Within LDA, In$_2$TeSe (space group R3m) is found to have a volume of the unit cell (hexagonal axes, 12 atoms) of 374.5 Å³.
C$_4$N$_4$S$_3$ (space group Pbcn) was studied in r2SCAN+rVV10, where its unit cell volume (44 atoms) equals 678.5 Å³ and its volume per atom equals 15.42 Å³.
delafossite AgInO$_2$ was studied in GGA-PBEsol, where its cell volume V (hexagonal axes) equals 174.9 Å³, its number of formula units Z equals 3 and its volume per atom equals 14.57 Å³.
RbBaInAs2 (space group Cmc21) was studied in HSE, where its volume of the unit cell (20 atoms) equals 698.2 Å³.